At the r2SCAN meta-GGA level, cubic O2 Si1 (Fd-3m, no. 227) shows a relative total energy (P41212 phase taken as zero) of 13.69 meV per atom.